Calculated properties

amorphous 71TiO2·29ZrO2 by r2SCAN+rVV10 (remark: a learned potential made the glass) => harmonic heat capacity (100 K) 0.211 J/(g K), harmonic heat capacity (150 K) 0.346 J/(g K), harmonic heat capacity (200 K) 0.453 J/(g K), harmonic heat capacity (250 K) 0.534 J/(g K), harmonic heat capacity (300 K) 0.593 J/(g K), harmonic heat capacity (400 K) 0.670 J/(g K)
Cu6NiRh2 in P-1 by r²SCAN => mean Bader basin volume (Ni) 11.3 Å³, mean Bader basin volume (Rh) 14.9 Å³, mean Bader basin volume (Cu) 11.1 Å³